When K₂Ag₂SnSe₄ in P2/c is calculated with r2SCAN+rVV10, the energy separation between the two highest valence bands is 0.00 eV. When RhSbBr₆ in C2 is calculated with r2SCAN+rVV10 shifted to the HSE06 gap, the RI (long-wavelength limit) is 2.40, the high-frequency dielectric constant ε∞ is 5.76, the refractive index at 589 nm is 2.74, the optical anisotropy Δn in the long-wavelength limit is 0.082, the birefringence at 589 nm is 0.156 and the direct optical absorption onset E_onset at 1 μm⁻¹ is 2.09 eV.